orthorhombic Cr-Ni compound CrNi3 (Pmmm, orthorhombic)
functional: MEAM (force field)
conventional cell volume (Z = 1): 44.59 Å³
volume per atom: 11.15 Å³

hexagonal scandium cobalt silicide Sc2Co3Si (P63/mmc, hexagonal)
functional: PET-OMat-S (machine-learned potential)
conventional cell volume: 163.5 Å³
number of formula units Z: 2

triclinic bismuth manganese titanium oxide Bi16MnTi15O56 (P-1, triclinic)
functional: r²SCAN
conventional cell volume: 1121 Å³
number of formula units Z: 1

BaSrZnP2 (Cmc21)
functional: r²SCAN
conventional cell volume: 539.2 Å³
number of formula units Z: 4

monoclinic C16H6O8Pb2 (C2/m, monoclinic)
functional: r²SCAN+rVV10
conventional cell volume: 695.0 Å³
number of formula units Z: 2
volume per atom: 10.86 Å³

tetragonal Cd2Cl2F4InTl (I4mm, tetragonal)
functional: r²SCAN
conventional cell volume (Z = 2): 422.6 Å³
volume per atom: 21.13 Å³

Cs2NaInCl6 (Fm-3m)
functional: r²SCAN
conventional cell volume (40 atoms): 1183 Å³

SrTiO3 (P4mm)
functional: GGA-PBE
conventional cell volume (Z = 1): 61.60 Å³
volume per atom: 12.32 Å³

tetragonal Sc-Os-Al compound Sc3Os2Al (P4/mmm, tetragonal)
functional: r²SCAN
conventional cell volume (Z = 1): 104.8 Å³
volume per atom: 17.46 Å³

cubic yttrium iron aluminum oxide Y2FeAlO6 (Fm-3m, cubic)
functional: SevenNet-l3i5 (machine-learned potential)
conventional cell volume (Z = 4): 433.8 Å³

rhombohedral Ni-Cu-Sn compound Ni2CuSn4 (R-3m, rhombohedral)
functional: GGA-PBEsol
conventional cell volume (hexagonal axes): 385.7 Å³
number of formula units Z: 3
volume per atom: 18.37 Å³

rhombohedral indium aluminum oxide InAlO3 (R3m, rhombohedral)
functional: rev-vdW-DF2
conventional cell volume (hexagonal axes): 166.2 Å³
number of atoms in the cell: 15

Se2S (C2)
functional: PBE+D3(BJ)
conventional cell volume: 143.3 Å³
number of atoms in the cell: 6
volume per atom: 23.88 Å³

trigonal strontium cadmium arsenide SrCd2As2 (P-3m1, trigonal)
functional: PBE+D3
conventional cell volume: 128.3 Å³
number of formula units Z: 1
volume per atom: 25.66 Å³

trigonal gallium aluminum phosphide GaAlP2 (P3m1, trigonal)
functional: MACE-MPA-0 (machine-learned potential)
conventional cell volume (4 atoms): 83.76 Å³

GaAl3P3As (Pm)
functional: GGA-PBEsol
conventional cell volume: 167.8 Å³
number of formula units Z: 1
volume per atom: 20.98 Å³